Calculated properties

[a learned potential, harmonic, at constant volume, on a structure that the potential relaxed and DFT didn't] Tl2Cu2ZrS4 (C2/m), element: Tl: harmonic heat capacity at 298 K by a learned potential = 210.6 J/(mol K)
[a learned potential, harmonic, at constant volume, on a structure that the potential relaxed and DFT didn't] cesium lithium gold iodide Cs3Li2AuI6 (Cmc21, no. 36): harmonic heat capacity at 298 K by a learned potential = 289 J/(mol K)
[PET-MAD, harmonic, at constant volume, on a structure that the potential relaxed and DFT didn't] TlYI4 (P-1): harmonic heat capacity at 298 K by a learned potential = 147.6 J/(mol K)
[a learned potential, harmonic, at constant volume, on a structure that the potential relaxed and DFT didn't] ScOsSn (P-62m), element: Sn: harmonic heat capacity at 298 K by a learned potential = 71.1 J/(mol K)
[a learned potential, harmonic, at constant volume, on a structure that the potential relaxed and DFT didn't] titanium cobalt antimonide TiCoSb (F-43m, no. 216), element: Sb, at: X: harmonic heat capacity at 298 K by a learned potential = 68.1 J/(mol K)
[a learned potential, harmonic, at constant volume, on a structure that the potential relaxed and DFT didn't] ordered Rb0.5Na0.5CuO2 (Cmmm, no. 65): harmonic heat capacity at 298 K by a learned potential = 78.0 J/(mol K)
[a learned potential, harmonic, at constant volume, on a structure that the potential relaxed and DFT didn't] Li4Ca3Si4 (Immm): harmonic heat capacity at 298 K by a learned potential = 243 J/(mol K)
[a learned potential, harmonic, at constant volume, on a structure that the potential relaxed and DFT didn't] Na2LiB3O6 (C2/c, no. 15), element: Li: harmonic heat capacity at 298 K by a learned potential = 188 J/(mol K)
[a learned potential, harmonic, at constant volume, on a structure that the potential relaxed and DFT didn't] palladium hydride PdH (F-43m, no. 216): harmonic heat capacity at 298 K by a learned potential = 29.2 J/(mol K)
[a learned potential, harmonic, at constant volume, on a structure that the potential relaxed and DFT didn't] Li2GeWO6 (R3, no. 146): harmonic heat capacity at 298 K by a learned potential = 179 J/(mol K)
[a learned potential, harmonic, at constant volume, on a structure that the potential relaxed and DFT didn't] tantalum nickel hydride Ta2NiH2 (I-4, no. 82), element: H: harmonic heat capacity at 298 K by a learned potential = 76.5 J/(mol K)
[a learned potential, harmonic, at constant volume, on a structure that the potential relaxed and DFT didn't] sodium magnesium fluoride NaMgF3 (R3c, no. 161): harmonic heat capacity at 298 K by a learned potential = 104.5 J/(mol K)
[a learned potential, harmonic, at constant volume, on a structure that the potential relaxed and DFT didn't] ordered Na0.5Li1.5SO4 (P-3, no. 147): harmonic heat capacity at 298 K by a learned potential = 115.5 J/(mol K)
[a learned potential, harmonic, at constant volume, on a structure that the potential relaxed and DFT didn't] NaSiBO4 (P63, no. 173): harmonic heat capacity at 298 K by a learned potential = 103.6 J/(mol K)
[a learned potential, harmonic, at constant volume, on a structure that the potential relaxed and DFT didn't] CsClF (I4/mmm, no. 139): harmonic heat capacity at 298 K by a learned potential = 71.1 J/(mol K)
[a learned potential, harmonic, at constant volume, on a structure that the potential relaxed and DFT didn't] CaB2O4 (C2/c, no. 15): harmonic heat capacity at 298 K by a learned potential = 102.2 J/(mol K) [measured: CaB2O4 (Pbcn): heat capacity 103.98 J/(mol K) (single crystal, 298 K)]
[PET-MAD, harmonic, at constant volume, on a structure that the potential relaxed and DFT didn't] thorium ruthenium nitride Th2RuN3 (Immm, no. 71), element: N: harmonic heat capacity at 298 K by a learned potential = 125.4 J/(mol K)
[PET-OMAD, harmonic, at constant volume, on a structure that the potential relaxed and DFT didn't] strontium platinum arsenide SrPt3As (P4mm, no. 99): harmonic heat capacity at 298 K by a learned potential = 120.0 J/(mol K)
[PET-MAD, harmonic, at constant volume, on a structure that the potential relaxed and DFT didn't] intermetallic Rh3Zn5 (Pnma, no. 62): harmonic heat capacity at 298 K by a learned potential = 188.8 J/(mol K)
[PET-MAD, harmonic, at constant volume, on a structure that the potential relaxed and DFT didn't] intermetallic La4Pt3 (I-43d, no. 220): harmonic heat capacity at 298 K by a learned potential = 172.9 J/(mol K)
[a learned potential, harmonic, at constant volume, on a structure that the potential relaxed and DFT didn't] Ca4SiO6 (R-3c), element: Ca: harmonic heat capacity at 298 K by a learned potential = 208 J/(mol K)
[a learned potential, harmonic, at constant volume, on a structure that the potential relaxed and DFT didn't] potassium nickel phosphide K2NiP2 (Cmcm, no. 63): harmonic heat capacity at 298 K by a learned potential = 115.0 J/(mol K)
[a learned potential, harmonic, at constant volume, on a structure that the potential relaxed and DFT didn't] hafnium hydride HfH (F-43m, no. 216), element: H: harmonic heat capacity at 298 K by a learned potential = 26.8 J/(mol K)
[a learned potential, harmonic, at constant volume, on a structure that the potential relaxed and DFT didn't] GeIr2Se3 (R-3, no. 148), element: Ge: harmonic heat capacity at 298 K by a learned potential = 139.8 J/(mol K)